{"compound": "rutile tin(IV) oxide", "method": "revPBE+D3(BJ)", "hole conductivity effective mass (directional harmonic mean) [m_e]": 1.503}
{"compound": "CsIrSe2", "space_group": "P-3m1", "method": "DFT-r2SCAN", "E_form [eV atom⁻¹]": -0.72}